DFT-r2SCAN predicts that yttrium plutonium selenide (Y4PuSe5) [Immm] has an energy above the hull (EAH) of 1 meV atom⁻¹, an atomisation energy per atom of 5.24 eV per atom, a N(EF) of 0.54 per eV per atom, a bare electronic specific heat coefficient γ of 12.8 mJ/(mol K²), a D_calc of 6.81 g/cm3 and a formation energy with SOC of -1.991 eV per atom.
DFT-r2SCAN gives scandium iron telluride (Sc4FeTe) [C2/c] an energy above the hull (EAH) of 84 meV atom⁻¹, an atomisation energy per atom of 4.27 eV per atom, a N(EF) of 0.48 per eV per atom, a bare electronic specific heat coefficient γ of 6.72 mJ/(mol K²), a D_calc of 4.57 g/cm3 and a formation energy with SOC of -0.423 eV per atom.
DFT-r2SCAN gives intermetallic NbZn2Ga [P4/mmm] an energy above the hull (EAH) of 0.0 meV atom⁻¹, an atomisation energy per atom of 3.37 eV per atom, a N(EF) of 0.20 per eV per atom, a bare electronic specific heat coefficient γ of 1.88 mJ/(mol K²) and a D_calc of 8.14 g/cm3.
DFT-r2SCAN predicts that Ba3SbO6 [R-3] has an energy above the hull (EAH) of 78 meV atom⁻¹, an atomisation energy per atom of 4.96 eV per atom, a N(EF) of 0.49 per eV per atom, a bare electronic specific heat coefficient γ of 11.7 mJ/(mol K²), a D_calc of 5.96 g/cm3 and a formation energy with SOC of -2.390 eV per atom.
DFT-r2SCAN gives LaRh6P4 [P-6m2] an energy above the hull (EAH) of 79 meV atom⁻¹, an atomisation energy per atom of 5.50 eV per atom, a N(EF) of 0.45 per eV per atom, a bare electronic specific heat coefficient γ of 11.7 mJ/(mol K²) and a D_calc of 9.13 g/cm3.
DFT-r2SCAN gives intermetallic Ca4Zn2Ga [R-3m] an energy above the hull (EAH) of 78 meV atom⁻¹, an atomisation energy per atom of 2.26 eV per atom, a N(EF) of 0.66 per eV per atom, a bare electronic specific heat coefficient γ of 10.78 mJ/(mol K²) and a D_calc of 3.08 g/cm3.
DFT-r2SCAN gives NiSnAs [P21/c] an energy above the hull (EAH) of 0.0 meV atom⁻¹, an atomisation energy per atom of 3.82 eV per atom, a N(EF) of 0.19 per eV per atom, a bare electronic specific heat coefficient γ of 1.32 mJ/(mol K²), a D_calc of 7.74 g/cm3 and a formation energy with SOC of -0.227 eV per atom.
DFT-r2SCAN gives IrPd3Zn4 [P4/mmm] an energy above the hull (EAH) of 9 meV atom⁻¹, an atomisation energy per atom of 3.68 eV per atom, a N(EF) of 0.24 per eV per atom, a bare electronic specific heat coefficient γ of 4.48 mJ/(mol K²), a D_calc of 11.63 g/cm3 and a formation energy with SOC of -0.504 eV per atom.
DFT-r2SCAN gives YSc2Al9 [P4/mmm] an energy above the hull (EAH) of 15 meV atom⁻¹, an atomisation energy per atom of 4.17 eV per atom, a N(EF) of 0.29 per eV per atom, a bare electronic specific heat coefficient γ of 8.2 mJ/(mol K²) and a D_calc of 3.29 g/cm3.
DFT-r2SCAN predicts that intermetallic Ba2Pd7In12 [P-6] has an energy above the hull (EAH) of 26 meV atom⁻¹, an atomisation energy per atom of 3.51 eV per atom, a N(EF) of 0.37 per eV per atom, a bare electronic specific heat coefficient γ of 18.3 mJ/(mol K²) and a D_calc of 8.55 g/cm3.
DFT-r2SCAN gives Na3Mn3CrS8 [R-3m] an energy above the hull (EAH) of 26 meV atom⁻¹, an atomisation energy per atom of 3.75 eV per atom, a N(EF) of 0.31 per eV per atom, a bare electronic specific heat coefficient γ of 10.8 mJ/(mol K²) and a D_calc of 3.15 g/cm3.
DFT-r2SCAN gives strontium ruthenium nitride (SrRuN3) [P2/m] an energy above the hull (EAH) of 60 meV atom⁻¹, an atomisation energy per atom of 4.83 eV per atom, a N(EF) of 0.34 per eV per atom, a bare electronic specific heat coefficient γ of 3.95 mJ/(mol K²) and a D_calc of 5.24 g/cm3.
DFT-r2SCAN gives intermetallic CrNi2Pd [P4/mmm] an energy above the hull (EAH) of 98 meV atom⁻¹, an atomisation energy per atom of 4.20 eV per atom, a N(EF) of 0.79 per eV per atom, a bare electronic specific heat coefficient γ of 7.40 mJ/(mol K²) and a D_calc of 9.32 g/cm3.
DFT-r2SCAN gives strontium magnesium zinc silicide (Sr2MgZn3Si4) [P-4m2] an energy above the hull (EAH) of 49 meV atom⁻¹, an atomisation energy per atom of 3.16 eV per atom, a N(EF) of 0.20 per eV per atom, a bare electronic specific heat coefficient γ of 4.7 mJ/(mol K²) and a D_calc of 4.24 g/cm3.
DFT-r2SCAN gives intermetallic SrMg4 [I4/m] an energy above the hull (EAH) of 85 meV atom⁻¹, an atomisation energy per atom of 1.72 eV per atom, a N(EF) of 0.42 per eV per atom, a bare electronic specific heat coefficient γ of 4.95 mJ/(mol K²) and a D_calc of 2.19 g/cm3.
r2SCAN+rVV10 gives barium yttrium selenide (BaY2Se3) [P-3m1] an energy above the hull (EAH) of 10 meV atom⁻¹, an atomisation energy per atom of 5.32 eV per atom, a N(EF) of 0.39 per eV per atom, a bare electronic specific heat coefficient γ of 5.52 mJ/(mol K²) and a D_calc of 5.69 g/cm3.
DFT-r2SCAN predicts that Co2CuSi2 [P4/mbm] has an energy above the hull (EAH) of 91 meV atom⁻¹, an atomisation energy per atom of 4.83 eV per atom, a N(EF) of 0.24 per eV per atom, a bare electronic specific heat coefficient γ of 2.80 mJ/(mol K²) and a D_calc of 7.15 g/cm3.
DFT-r2SCAN predicts that LaNiIr2Al4 [R-3m] has an energy above the hull (EAH) of 45 meV atom⁻¹, an atomisation energy per atom of 5.48 eV per atom, a N(EF) of 0.39 per eV per atom, a bare electronic specific heat coefficient γ of 7.44 mJ/(mol K²), a D_calc of 8.39 g/cm3 and a formation energy with SOC of -0.819 eV per atom.
r2SCAN+rVV10 predicts that Ag3TiSe4 [P-43m] has an energy above the hull (EAH) of 106 meV atom⁻¹, an atomisation energy per atom of 3.61 eV per atom, a N(EF) of 0.61 per eV per atom, a bare electronic specific heat coefficient γ of 11.44 mJ/(mol K²) and a D_calc of 4.91 g/cm3.
DFT-r2SCAN gives intermetallic SrCu2Ag [R3m] an energy above the hull (EAH) of 92 meV atom⁻¹, an atomisation energy per atom of 3.17 eV per atom, a N(EF) of 0.36 per eV per atom, a bare electronic specific heat coefficient γ of 3.36 mJ/(mol K²) and a D_calc of 6.21 g/cm3.
DFT-r2SCAN predicts that intermetallic Sc5Ir4Cu [P4/mmm] has an energy above the hull (EAH) of 6 meV atom⁻¹, an atomisation energy per atom of 6.22 eV per atom, a N(EF) of 0.30 per eV per atom, a bare electronic specific heat coefficient γ of 7.0 mJ/(mol K²), a D_calc of 10.53 g/cm3 and a formation energy with SOC of -0.948 eV per atom.
DFT-r2SCAN predicts that ScTiCu4ZnGa [P4/mmm] has an energy above the hull (EAH) of 14 meV atom⁻¹, an atomisation energy per atom of 3.87 eV per atom, a N(EF) of 0.40 per eV per atom, a bare electronic specific heat coefficient γ of 7.52 mJ/(mol K²) and a D_calc of 7.28 g/cm3.
DFT-r2SCAN gives intermetallic Ca2Pd5Zn2Ga [P4/mbm] an energy above the hull (EAH) of 59 meV atom⁻¹, an atomisation energy per atom of 3.71 eV per atom, a N(EF) of 0.30 per eV per atom, a bare electronic specific heat coefficient γ of 7.2 mJ/(mol K²) and a D_calc of 7.90 g/cm3.
DFT-r2SCAN gives intermetallic Hf3NbAl2 [P-3m1] an energy above the hull (EAH) of 31 meV atom⁻¹, an atomisation energy per atom of 5.78 eV per atom, a N(EF) of 0.82 per eV per atom, a bare electronic specific heat coefficient γ of 11.58 mJ/(mol K²), a D_calc of 9.91 g/cm3 and a formation energy with SOC of -0.329 eV per atom.
DFT-r2SCAN gives LaScRuO6 [P312] an energy above the hull (EAH) of 78 meV atom⁻¹, an atomisation energy per atom of 5.99 eV per atom, a N(EF) of 0.42 per eV per atom, a bare electronic specific heat coefficient γ of 9.00 mJ/(mol K²) and a D_calc of 5.12 g/cm3.
DFT-r2SCAN predicts that intermetallic SrCaZnSn [F-43m] has an energy above the hull (EAH) of 119 meV atom⁻¹, an atomisation energy per atom of 2.68 eV per atom, a N(EF) of 0.06 per eV per atom, a bare electronic specific heat coefficient γ of 0.60 mJ/(mol K²), a D_calc of 4.45 g/cm3 and a formation energy with SOC of -0.531 eV per atom.
DFT-r2SCAN predicts that intermetallic V2WMn [F-43m] has an energy above the hull (EAH) of 119 meV atom⁻¹, an atomisation energy per atom of 5.17 eV per atom, a N(EF) of 0.56 per eV per atom, a bare electronic specific heat coefficient γ of 5.28 mJ/(mol K²), a D_calc of 10.61 g/cm3 and a formation energy with SOC of -0.028 eV per atom.
DFT-r2SCAN gives La2Pd3Ge4Si [P-4m2] an energy above the hull (EAH) of 73 meV atom⁻¹, an atomisation energy per atom of 4.79 eV per atom, a N(EF) of 0.38 per eV per atom, a bare electronic specific heat coefficient γ of 8.9 mJ/(mol K²) and a D_calc of 7.79 g/cm3.
DFT-r2SCAN gives intermetallic La9Co2In3 [P-3m1] an energy above the hull (EAH) of 29 meV atom⁻¹, an atomisation energy per atom of 4.05 eV per atom, a N(EF) of 0.84 per eV per atom, a bare electronic specific heat coefficient γ of 27.6 mJ/(mol K²) and a D_calc of 6.50 g/cm3.
DFT-r2SCAN gives YSc3Fe8 [R3m] an energy above the hull (EAH) of 24 meV atom⁻¹, an atomisation energy per atom of 4.56 eV per atom, a N(EF) of 0.85 per eV per atom, a bare electronic specific heat coefficient γ of 24.1 mJ/(mol K²) and a D_calc of 6.15 g/cm3.
DFT-r2SCAN predicts that GdVOSe2 [C2/m] has an energy above the hull (EAH) of 38 meV atom⁻¹, an atomisation energy per atom of 5.45 eV per atom, a N(EF) of 0.05 per eV per atom, a bare electronic specific heat coefficient γ of 0.55 mJ/(mol K²) and a D_calc of 6.97 g/cm3.
DFT-r2SCAN predicts that radium cadmium germanide (RaCdGe) [P63/mmc] has an energy above the hull (EAH) of 0.0 meV atom⁻¹, an atomisation energy per atom of 2.62 eV per atom, a N(EF) of 0.10 per eV per atom, a bare electronic specific heat coefficient γ of 0.69 mJ/(mol K²), a D_calc of 6.97 g/cm3 and a formation energy with SOC of -0.487 eV per atom.